Simulation summary

Calculations on triclinic C28H32N16 in P-1 with r²SCAN+rVV10 yield an energy above hull of 244 meV/atom, a cohesive energy of 4.80 eV/atom and a density of 1.46 g/cm³.

Calculations on monoclinic CsLiCd2Cl6 in C2/c with r²SCAN+rVV10 yield an energy above hull of 116 meV/atom, a cohesive energy of 2.96 eV/atom and a density of 2.95 g/cm³.